First-principles data

ordered Cd<sub>0.5</sub>Zn<sub>0.5</sub>Sc<sub>2</sub>O<sub>4</sub> [F-43m, no. 216]; DFT (PBEsol); cell volume 688.5 Å³; number of atoms in the cell 56; volume per atom 12.30 Å³